crystal & space group & theory & remark & net moment [μB/formula unit] \\
\hline
Co₂NiCu₂ & C2/m & r2SCAN & another spin order may be lower & 4.32 \\
MnFeAlB₂ & Cmcm & r2SCAN & - & 0.00 \\
NiNb₂S₅ & Cmcm & r2SCAN+rVV10 & - & 0.00 \\
GaPO₄ & I-4 & PBE & - & 0.00 \\